{"formula": "KTaxNb1−xO3 (x = 0.5)/strontium stannate heterostructure, strained to LaScO3 (001)", "xc": "a dielectric-dependent hybrid+SOC", "hole barrier from the first layer into the second [eV]": 0.636, "calculated first layer's gap [eV]": 3.169, "calculated second layer's gap [eV]": 4.255}